formula; space group; method; result
delafossite AgTaN2; -; DFT (r2SCAN); "cell volume (hexagonal axes, 12 atoms) 161.6 Å³; volume per atom 13.47 Å³"
Ba2Mo3N7; #113; DFT (r2SCAN); "unit cell volume 428.4 Å³; number of formula units Z 2"
Ba2AlTaO6; #225; DFT (PBEsol); "unit cell volume 500.2 Å³; number of atoms in the cell 40"
SrAgGe3; I4mm; hybrid DFT (HSE06); unit-cell volume (10 atoms) 220.6 Å³
ScMoO4F; #62; hybrid DFT (HSE06); unit cell volume (Z = 4) 518.3 Å³
BaPtBi; #187; r2SCAN+rVV10; unit cell volume (3 atoms) 92.16 Å³
ZnAl2Se4; #227; DFT (r2SCAN); "unit cell volume (Z = 8) 1188 Å³; volume per atom 21.22 Å³"
Bi2TiAlO6; #123; MACE-MPA-0 (machine-learned potential); unit cell volume (10 atoms) 117.6 Å³
CrFeGe; #57; DFT (r2SCAN); "unit cell volume 164.5 Å³; number of formula units Z 4"
Sr4Bi2O; #129; SCAN; "volume of the unit cell 462.4 Å³; number of formula units Z 2"
Ba5SrB2P2O6; #187; MACE-MPA-0 (machine-learned potential); cell volume V (16 atoms) 346.5 Å³
Ti4NbMoAl2; #139; DFT (r2SCAN); "unit-cell volume (16 atoms) 260.0 Å³; volume per atom 16.25 Å³"
Ta4SbSe2; I4/mmm; r2SCAN+D4; "cell volume 274.3 Å³; number of formula units Z 2; volume per atom 19.59 Å³"
In3GaS3Se3; #146; hybrid DFT (HSE06); "conventional cell volume (hexagonal axes) 681.9 Å³; number of formula units Z 3"
ScPtSi; #187; DFT (r2SCAN); "conventional cell volume 99.84 Å³; number of atoms in the cell 6"
Sc4Co2Cd2In3; #10; DFT (r2SCAN); "conventional cell volume 223.5 Å³; number of atoms in the cell 11"
Ti3Nb; #38; DFT (PBEsol); "unit cell volume 134.3 Å³; number of atoms in the cell 8"
Rh2Ga2Ge; #164; hybrid DFT (HSE06); "unit cell volume 76.93 Å³; number of atoms in the cell 5"
γ-AlH3; -; PBEsol+D3(BJ); "unit cell volume 229.0 Å³; number of formula units Z 6"
RhCu3Al4; #123; r2SCAN+rVV10; "unit cell volume 103.5 Å³; number of formula units Z 1"
Ca5(PO4)3F; #176; SCAN; "unit-cell volume 517.0 Å³; number of formula units Z 2"
PdZnIn; #63; DFT (r2SCAN); volume of the unit cell (12 atoms) 207.0 Å³
ZrCr2H; C2/m; DFT (PBE); "volume of the conventional unit cell (Z = 4) 191.7 Å³; volume per atom 11.98 Å³"
Mo2WB6; #166; DFT (r2SCAN); conventional cell volume (hexagonal axes, 27 atoms) 237.0 Å³
TlPb3Se4; #221; DFT (r2SCAN); conventional cell volume (8 atoms) 232.2 Å³
HgCd2S2Se; #156; Stillinger-Weber (force field); "unit cell volume (Z = 1) 155.1 Å³; volume per atom 25.85 Å³"
K2Pd3IrTe4; #115; DFT (r2SCAN); "unit-cell volume 261.9 Å³; number of formula units Z 1"
TaTe4; #124; r2SCAN+rVV10; cell volume (10 atoms) 294.5 Å³
Cs2HgF6; #225; MS0; "unit cell volume 770.3 Å³; number of atoms in the cell 36; volume per atom 21.40 Å³"
RuIr; R-3m; vdW-DF; cell volume (hexagonal axes, 6 atoms) 87.64 Å³
HgF2; #225; PBEsol+D3(BJ); "cell volume 168.1 Å³; number of atoms in the cell 12"
Ir6Cu3Mg2Zn; #35; DFT (r2SCAN); "unit cell volume 336.9 Å³; number of atoms in the cell 24"